Formula  Space group  Functional  Remark  Energy of formation [eV per atom]
Pb₄SSe₄Sn  No. 160  HSE06  -  -0.6
AgGeYb  No. 189  r2SCAN  -  -0.6
TiWN2  P63/mmc  r2SCAN  -  -1.1
Ga3Al3P4As2  Pmm2  rSCAN  doubtful: it includes the strain energy of another functional's geometry  -0.6